Crystal & Symmetry & Case & Method & Largest lasting moment of a d shell in the paramagnet [μB] & Largest instantaneous moment of a d shell [μB] & Mass enhancement of the quasiparticles \\
\hline
vanadium digermanide (VGe$_2$) & #139 & under +3.6% shear between [001] and [110] & PBEsol+DMFT & 0.212 & 1.903 & 1.247 \\